PBEsol gives TiCoSi (P4/nmm) (at 5 GPa) a near-Fermi-level density of states (DOS, window half-width ≈ 0.2 eV) of 0.813 states/eV per atom.
HSE06 predicts that Ni₆In₂SnSb (P6̄m2) has a near-Fermi-level density of states (DOS, window half-width ≈ 0.2 eV) of 0.382 states/eV per atom.
r2SCAN predicts that Ti₄Fe (I4/m) (P = 3 GPa) has a near-Fermi-level density of states (DOS, window half-width ≈ 0.2 eV) of 1.186 states/eV per atom.
LDA predicts that WCr (Imma) has a near-Fermi-level density of states (DOS, window half-width ≈ 0.2 eV) of 0.636 states/eV per atom and a ⟨v_F⟩ of 5.209 10⁵ m/s.
r2SCAN-L predicts that YCu₂AlGa (I4mm) (P = 5 GPa) has a near-Fermi-level density of states (DOS, window half-width ≈ 0.2 eV) of 0.490 states/eV per atom.
WC gives HfNiBi (F-43m) (+1.5% biaxial strain in the (110) plane) a near-Fermi-level density of states (DOS, window half-width ≈ 0.2 eV) of 0.608 states/eV per atom and a ⟨v_F⟩ of 4.651 10⁵ m/s.
r2SCAN predicts that HfWNbC3 (I4mm) has a near-Fermi-level density of states (DOS, window half-width ≈ 0.2 eV) of 0.370 states/eV per atom, an orientationally averaged unscreened plasma frequency of 6.094 eV, a ħω_p,ab of 6.596 eV, a Drude plasma frequency for light polarized along c of 4.938 eV, a ρ_0λ averaged over transport directions of 9.060 10⁻¹⁶ Ω m² and a (ρλ)_ab of 7.911 10⁻¹⁶ Ω m².
TM gives Nb₅Mo (Cmmm) (ε_[010] = -3.6%, uniaxial) a near-Fermi-level density of states (DOS, window half-width ≈ 0.2 eV) of 1.196 states/eV per atom.
PBEsol predicts that CaMgAu2Sn (I-4m2) (on the lattice of SrMgAu2Sn) has a near-Fermi-level density of states (DOS, window half-width ≈ 0.2 eV) of 0.527 states/eV per atom.
r2SCAN predicts that CaZn₃Al (I4mm) (P = 2 GPa) has a near-Fermi-level density of states (DOS, window half-width ≈ 0.2 eV) of 0.381 states/eV per atom.
r2SCAN predicts that ZrRhPdAu (Pmmm) has a near-Fermi-level density of states (DOS, window half-width ≈ 0.2 eV) of 0.195 states/eV per atom and a ⟨v_F⟩ of 3.765 10⁵ m/s.
PBEsol predicts that Ta₃Ru (P4/mmm) (+0.75% (001) biaxial strain) has a near-Fermi-level density of states (DOS, window half-width ≈ 0.2 eV) of 0.446 states/eV per atom, a ⟨v_F⟩ of 5.425 10⁵ m/s, a strain-induced change in total energy of 2.361 meV atom⁻¹ and a ⟨σ_∥⟩ (tension positive) of 2.966 GPa.
r2SCAN predicts that TiNiAg (I4mm) has a near-Fermi-level density of states (DOS, window half-width ≈ 0.2 eV) of 0.388 states/eV per atom and a ⟨v_F⟩ of 4.100 10⁵ m/s.
v2-sregTM gives Cr₂InB₂ (Cmmm) (uniaxially strained by +4.5% along [010], zero transverse strain) a near-Fermi-level density of states (DOS, window half-width ≈ 0.2 eV) of 0.753 states/eV per atom.
HSE06 gives Ba₂As (Fm3̄m) a near-Fermi-level density of states (DOS, window half-width ≈ 0.2 eV) of 0.487 states/eV per atom and a ⟨v_F⟩ of 5.005 10⁵ m/s.
LDA predicts that TaW₃Ru₂ (Cmmm) (cell parameters taken from TaW₃Ag₂) has a near-Fermi-level density of states (DOS, window half-width ≈ 0.2 eV) of 1.322 states/eV per atom.